First-principles data

We ran r2SCAN meta-GGA on a neutral Ir-site vacancy in neodymium iridium silicide (NdIr2Si2) (space group I4/mmm, No. 139) (Ir-rich growth conditions) and found that its unrelaxed E_form is 2.84 eV and its change in net magnetisation with 4f moments omitted is 0.0 μ_B. We ran r2SCAN meta-GGA on hafnium bismuth arsenide (Hf2BiAs) (space group P63/mmc, No. 194) and found that its Fermi-level density of states g(E_F) in the presence of SOC is 0.22 per eV per atom.